First-principles data

Task: estimate the r2SCAN, harmonic result for CaZnF4 in I41/a, No. 88.
Answer: r²SCAN maximum phonon frequency ω_max 523 cm^-1, r2SCAN minimum phonon frequency ω_min over cell-doubling modes (< 0 if imaginary) 32 cm^-1, upper bound over lower bound of the lowest forbidden phonon frequency range (DFT-r2SCAN, 1 if there is none) 1.02, single-axis r.m.s. atomic displacement √⟨u²⟩ of F at T = 0 K (r2SCAN meta-GGA) 0.0671 angstrom, centroid of the r2SCAN partial phonon DOS of F 279.6 cm^-1 and fluorine mean force constant ⟨F⟩ calculated with r2SCAN 107 N/m

Task: estimate the r2SCAN, harmonic result for CaSn5O11 in Cmcm.
Answer: r²SCAN maximum phonon frequency ω_max 821 cm^-1, lowest r2SCAN frequency of phonon modes that double the primitive cell (negative if imaginary) 25.5 cm^-1 and upper bound over lower bound of the lowest forbidden phonon frequency range (DFT-r2SCAN, 1 if there is none) 1

Q: What does r2SCAN, harmonic give for Ba4Hf3O10 in I4/mmm, No. 139?
A: The r²SCAN maximum phonon frequency ω_max is 805 cm^-1, the r2SCAN minimum phonon frequency ω_min over cell-doubling modes (< 0 if imaginary) is 26 cm^-1, the upper bound over lower bound of the lowest forbidden phonon frequency range (DFT-r2SCAN, 1 if there is none) is 1.06 and the CV per unit volume at 298 K (r²SCAN, harmonic) is 2.258 MJ/(m³·K).

Task: estimate the r2SCAN, harmonic result for NiGe2 in Cmce, No. 64.
Answer: r²SCAN maximum phonon frequency ω_max 260 cm^-1, r2SCAN minimum phonon frequency ω_min over cell-doubling modes (< 0 if imaginary) 55 cm^-1, upper bound over lower bound of the lowest forbidden phonon frequency range (DFT-r2SCAN, 1 if there is none) 1.03, single-axis r.m.s. atomic displacement √⟨u²⟩ of Ge at T = 0 K (r2SCAN meta-GGA) 0.0415 angstrom, Ge phonon band center from r2SCAN 154 cm^-1 and germanium mean force constant ⟨F⟩ calculated with r2SCAN 112 N/m

Q: What does r2SCAN, harmonic give for ZnTi6N4 in Cmcm, No. 63?
A: The r²SCAN maximum phonon frequency ω_max is 628 cm^-1, the r2SCAN minimum phonon frequency ω_min over cell-doubling modes (< 0 if imaginary) is 47 cm^-1, the upper bound over lower bound of the lowest forbidden phonon frequency range (DFT-r2SCAN, 1 if there is none) is 1.28 and the CV per unit volume at 298 K (r²SCAN, harmonic) is 2.84 MJ/(m³·K).

Task: estimate the r2SCAN, harmonic result for Ac3Pt8Au in R3m.
Answer: r²SCAN maximum phonon frequency ω_max 190 cm^-1, r2SCAN minimum phonon frequency ω_min over cell-doubling modes (< 0 if imaginary) 20 cm^-1, upper bound over lower bound of the lowest forbidden phonon frequency range (DFT-r2SCAN, 1 if there is none) 1.04, single-axis r.m.s. atomic displacement √⟨u²⟩ of Pt at T = 0 K (r2SCAN meta-GGA) 0.03206 angstrom, platinum mean force constant ⟨F⟩ calculated with r2SCAN 135 N/m and single-axis r.m.s. atomic displacement √⟨u²⟩ of Pt at T = 298 K (r2SCAN meta-GGA) 0.083 angstrom

Q: What does r2SCAN, harmonic give for Ti3MoGa2 in Cmmm, No. 65?
A: The r²SCAN maximum phonon frequency ω_max is 331 cm^-1, the r2SCAN minimum phonon frequency ω_min over cell-doubling modes (< 0 if imaginary) is 48 cm^-1 and the r2SCAN upper-to-lower edge frequency ratio of the lowest phonon band gap (1 if no gap) is 1.00.